{"compound": "Na3LiH4", "space_group": "Pm-3m", "method": "DFT (PBE)", "cell volume [Å³]": 102.9, "number of atoms in the cell": 8}
{"compound": "Ca2Hf3N5", "space_group": "R-3m", "method": "r2SCAN+rVV10", "cell volume (hexagonal axes) [Å³]": 376.8, "number of atoms in the cell": 30}
{"compound": "Tl2NaInF6", "space_group": "I4/m", "method": "r2SCAN meta-GGA", "cell volume [Å³]": 323.7, "number of atoms in the cell": 20}
{"compound": "TiCrSe2", "space_group": "P-3m1", "method": "PET-OMat-S (machine-learned potential)", "cell volume [Å³]": 71.77, "number of atoms in the cell": 4}
{"compound": "Fe3Al2", "space_group": "Fdd2", "method": "DFT (PBEsol)", "cell volume [Å³]": 483.2, "number of atoms in the cell": 40, "volume per atom [Å³]": 12.08}
{"compound": "La4PS3", "space_group": "I4/mmm", "method": "r2SCAN meta-GGA", "cell volume [Å³]": 417.9, "number of formula units Z": 2, "volume per atom [Å³]": 26.12}
{"compound": "CdHgCl4", "space_group": "C2/m", "method": "PBE+D3(BJ)", "cell volume [Å³]": 306.4, "number of formula units Z": 2}
{"compound": "TlWF7", "space_group": "R3", "method": "r2SCAN+rVV10", "cell volume (hexagonal axes, Z = 3) [Å³]": 386.6}
{"compound": "TaNb4C5", "space_group": "P-6m2", "method": "DFT (PBE)", "cell volume [Å³]": 116.2, "number of atoms in the cell": 10}
{"compound": "Bi2Te3", "space_group": "R-3m", "method": "GFN1-xTB (tight binding)", "cell volume (hexagonal axes, 15 atoms) [Å³]": 453.4, "volume per atom [Å³]": 30.23}
{"compound": "SrSbAsO6", "space_group": "P312", "method": "r2SCAN meta-GGA", "cell volume [Å³]": 121.8, "number of formula units Z": 1}
{"compound": "MnCu", "space_group": "P4/mmm", "method": "r2SCAN meta-GGA", "cell volume [Å³]": 26.64, "number of formula units Z": 1}
{"compound": "CrFe5Al2", "space_group": "I4/mmm", "method": "DFT (PBEsol)", "cell volume (Z = 2) [Å³]": 175.6}
{"compound": "InBPAs", "space_group": "P3m1", "method": "DFT (PBEsol)", "cell volume [Å³]": 76.11, "number of formula units Z": 1}
{"compound": "YZr2Al6", "space_group": "P6/mmm", "method": "DFT (PBEsol)", "cell volume [Å³]": 166.2, "number of formula units Z": 1, "volume per atom [Å³]": 18.47}
{"compound": "Ni3Cu7Ge2", "space_group": "P-3m1", "method": "r2SCAN meta-GGA", "cell volume [Å³]": 139.9, "number of atoms in the cell": 12, "volume per atom [Å³]": 11.66}
{"compound": "ScGa5N6", "space_group": "Cm", "method": "PET-OMAD-S (machine-learned potential)", "cell volume (Z = 2) [Å³]": 284.0}
{"compound": "Ba2Ge", "space_group": "Fm-3m", "method": "PET-OMAD-S (machine-learned potential)", "cell volume [Å³]": 496.2, "number of atoms in the cell": 12}
{"compound": "Li2MgBrCl3", "space_group": "Amm2", "method": "PET-OMat-S (machine-learned potential)", "cell volume [Å³]": 293.9, "number of formula units Z": 2}
{"compound": "BaTiS3", "space_group": "P63mc", "method": "r2SCAN+rVV10", "cell volume [Å³]": 229.4, "number of formula units Z": 2, "volume per atom [Å³]": 22.94}
{"compound": "Ti5MoAu2", "space_group": "P-4m2", "method": "PET-OMat-S (machine-learned potential)", "cell volume (Z = 1) [Å³]": 131.7}
{"compound": "InCu", "space_group": "P63/mmc", "method": "PET-MAD-S 1.6 (machine-learned potential)", "cell volume [Å³]": 74.24, "number of formula units Z": 2}
{"compound": "AsSBr", "space_group": "P21/c", "method": "HSE06+D3", "cell volume [Å³]": 297.1, "number of formula units Z": 4}
{"compound": "Hf2NbIn", "space_group": "Cmcm", "method": "r2SCAN meta-GGA", "cell volume [Å³]": 330.1, "number of formula units Z": 4}